Calculated properties

With r2SCAN+U ΔSCF, scaled to measurement, we obtain for LuGdSiO5 (space group P21/c, No. 14) a first 4f-to-5d absorption energy E_abs of Ce(III) of 3.44 eV and a 5d-to-4f radiative transition energy of trivalent cerium of 2.74 eV.